DFT results

Rh₂Ir₇C (space group P-3m1, No. 164) by r²SCAN → average volume per atom 13.3 Å^3/atom
Li2CoO3 (space group C2/m), double counting: following, kelvin: 600 by PBEsol+DMFT at 600 K → magnetic-ion contribution to the states at the poorer edge of the DMFT gap (0 if there is no gap or a wide band sets it) 0.0 %
GeCl₂ (space group P-3m1, No. 164) by r2SCAN+rVV10 → theoretical minimum direct energy gap 2.90 eV
(10-14)-oriented O3-NaCoO₂ surface, non-spin-polarized by r2SCAN+rVV10 → surface formation energy 1.34 J/m^2
CsK(ClO4)2 (space group R-3m) by r2SCAN+rVV10 → modulus of elasticity in shear 8 GPa, Young modulus 21 GPa
K₂NaAlH₅ (space group Cm, No. 8) by r²SCAN → density 1.66 g/cm^3, cohesive energy per atom 2.30 eV per atom
V4MoO13 (space group P1) by r²SCAN (remark: without LO-TO splitting) → top zone-centre optical mode 1074 1/cm
CuMnCrO₄ (space group Imma, No. 74) by r²SCAN → density 5.51 g/cm^3, energy above the lowest-energy combination of other phases -1 meV/atom, cohesive energy per atom 5.01 eV per atom